1. B2 CoSi, -2.25% biaxial strain in the (001) plane: PBEsol magnetic moment 0.23 μB/atom
2. tin niobium fluoride (SnNbF6) [C2/m, no. 12]: r2SCAN magnetic moment 0.12 μB/atom
3. rubidium mercury uranium chloride (RbHg2UCl6) [P-3m1, no. 164]: r²SCAN+rVV10 magnetic moment 0.00 μB/atom
4. C14H28CoNa2O20 [P-1, no. 2]: r²SCAN+U+rVV10 magnetic moment 0.05 μB/atom
5. GdLuO3 [Pnma]: r2SCAN magnetic moment 0.00 μB/atom
6. Ta2Mn3Al intermetallic [P4/mmm, no. 123], -2.4% biaxial strain in the (110) plane: r2SCAN magnetic moment 0.72 μB/atom
7. sternbergite (Fe2AgS3): r2SCAN magnetic moment 0.00 μB/atom
8. HfTaTc2 intermetallic [Fm-3m, no. 225]: r2SCAN magnetic moment 0.00 μB/atom